DFT results

S<sub>3</sub>Sc<sub>4</sub> (Cmmm, No. 65) was studied in r2SCAN, where its reflectance (450 nm) equals 47 %, its reflectance (550 nm) equals 58 %, its reflectance (633 nm) equals 60 % and its reflectance (650 nm) equals 60 %.
C<sub>2</sub>NU<sub>4</sub> (R-3m, No. 166) was studied in r2SCAN, where its reflectance (450 nm) equals 47 %, its reflectance (550 nm) equals 47 %, its reflectance (633 nm) equals 46 % and its reflectance (650 nm) equals 45 %.
Within r2SCAN, CMnRu<sub>2</sub>Sc (P4/mmm, No. 123) is found to have a reflectance (450 nm) of 48 %, a reflectance (550 nm) of 52 %, a reflectance (633 nm) of 50 % and a reflectance (650 nm) of 50 %.
Ga<sub>6</sub>IrMg<sub>2</sub> (P-3m1, No. 164) was studied in r2SCAN, where its reflectance (450 nm) equals 56 %, its reflectance (550 nm) equals 61 %, its reflectance (633 nm) equals 62 % and its reflectance (650 nm) equals 64 %.